{"formula": "MgWMn2B4", "sg": "Pmmm", "xc": "rev-vdW-DF2", "unit cell volume [Å³]": 77.35, "number of atoms in the cell": 8}
{"formula": "HoH (holmium monohydride)", "sg": "P4_2/mmc", "xc": "r²SCAN", "unit cell volume [Å³]": 66.40, "number of formula units Z": 2}
{"formula": "fluorite-type copper dialuminide", "sg": "Fm-3m", "xc": "GGA-PBEsol", "unit cell volume (12 atoms) [Å³]": 187.8}
{"formula": "Ba5TbTe3", "sg": "I4/mmm", "xc": "r²SCAN", "unit cell volume [Å³]": 5214, "number of formula units Z": 12, "volume per atom [Å³]": 48.28}
{"formula": "Sr3Y4O9", "sg": "R3", "xc": "SevenNet-l3i5 (machine-learned potential)", "unit cell volume (hexagonal axes) [Å³]": 794.0, "number of atoms in the cell": 48}
{"formula": "Al2 As3 In2 Sb1", "sg": "P-4m2", "xc": "GGA-PBEsol", "unit cell volume [Å³]": 214.1, "number of formula units Z": 1}
{"formula": "Cd1 S3 Sn3 Te1", "sg": "Pmm2", "xc": "GGA-PBEsol", "unit cell volume (8 atoms) [Å³]": 197.5}
{"formula": "GaSc3N4", "sg": "R-3m", "xc": "MACE-MPA-0+D3(BJ) (machine-learned potential)", "unit cell volume (hexagonal axes) [Å³]": 257.4, "number of formula units Z": 3}